Within r2SCAN with HSE06 band edges, the V_{Si} defect in chalcopyrite ZnSiAs2 (remark: further charges may be stable) is found to have a N_unpaired (q = +2) of 0.00, a N_unpaired (q = +1) of 1, a N_unpaired (q = 0) of 0.00, a N_unpaired (q = -2) of 2, a N_unpaired (q = -3) of 1 and a N_unpaired (q = -4) of 0.00.